- tetragonal Ga<sub>2</sub>RaTe<sub>4</sub> [I422]: r²SCAN+rVV10 unit cell volume (14 atoms) 507.8 Å³, volume per atom 36.27 Å³
- tetragonal ScLaSi [I4/mmm]: r2SCAN unit cell volume (12 atoms) 308.3 Å³
- monoclinic tungsten(VI) oxide [P2<sub>1</sub>/c]: r2SCAN conventional cell volume (16 atoms) 216.0 Å³
- halite (sodium chloride): r2SCAN unit cell volume (Z = 4) 175.3 Å³, volume per atom 21.91 Å³
- rhombohedral NiMg<sub>3</sub>Sb [R3m]: r²SCAN+rVV10 unit cell volume (hexagonal axes, Z = 42) 4469 Å³
- orthorhombic NiRu<sub>5</sub>Ge<sub>3</sub>Si<sub>3</sub> [Imm2]: SevenNet-l3i5 (machine-learned potential) volume of the unit cell 316.4 Å³, number of formula units Z 2
- tetragonal AlPdMg<sub>5</sub> [P4/mmm]: PBEsol+SOC cell volume V 141.6 Å³, number of formula units Z 1
- orthorhombic AlZnHf<sub>2</sub> [Amm2]: r²SCAN+SOC unit cell volume 147.6 Å³, number of formula units Z 2, volume per atom 18.45 Å³
- orthorhombic AgNaP<sub>2</sub>S<sub>6</sub> [F222]: HSE06 volume of the unit cell (40 atoms) 1207 Å³
- monoclinic NH<sub>4</sub>ScAs<sub>2</sub>O<sub>7</sub> [P2<sub>1</sub>/c]: HSE06 volume of the conventional unit cell (60 atoms) 718.2 Å³
- La6SnBi2Te3 [C2/m]: r²SCAN+rVV10 cell volume V 841.4 Å³, number of atoms in the cell 24
- orthorhombic AlTi<sub>3</sub>Rh<sub>12</sub> [Fmm2]: PBEsol cell volume V (Z = 4) 886.6 Å³
- tetragonal Ag<sub>5</sub>ScY<sub>4</sub> [P4/mmm]: PET-OMAD-S (machine-learned potential) volume of the unit cell 222.1 Å³, number of formula units Z 1
- rhombohedral thorium(IV) nitride [R-3m]: PBEsol conventional cell volume (hexagonal axes) 346.1 Å³, number of formula units Z 3
- EuB2OF6 [P-1]: r²SCAN+rVV10 unit cell volume 221.2 Å³, number of atoms in the cell 20
- SrIrP [P213]: r2SCAN unit cell volume (Z = 4) 255.1 Å³
- Bi2InSbSe6 [Pm]: CAM-B3LYP conventional cell volume (Z = 1) 320.4 Å³
- orthorhombic Sn<sub>2</sub>CuIn [Pmma]: PBEsol unit cell volume 186.4 Å³, number of atoms in the cell 8
- hexagonal GaGdMg [P-62m]: SevenNet-0 (machine-learned potential) unit-cell volume (9 atoms) 209.6 Å³
- rhombohedral sodium azide: PET-MAD-S 1.6 (machine-learned potential) unit cell volume (hexagonal axes, 12 atoms) 172.2 Å³
- triclinic C<sub>16</sub>H<sub>22</sub>Br<sub>6</sub>F<sub>2</sub>Sb<sub>2</sub>Sn [P-1]: SevenNet-l3i5+D3(BJ) (machine-learned potential) cell volume V 657.1 Å³, number of atoms in the cell 49, volume per atom 13.41 Å³
- orthorhombic Ru<sub>5</sub>Zn<sub>2</sub>Se<sub>10</sub>S<sub>2</sub> [Pca2<sub>1</sub>]: r2SCAN cell volume 1367 Å³, number of formula units Z 4
- monoclinic CuTeCl [C2]: r²SCAN+rVV10 unit cell volume 649.7 Å³, number of atoms in the cell 24
- Ra3Er2O5Cl2 [I4/mmm]: r2SCAN conventional cell volume (Z = 2) 499.2 Å³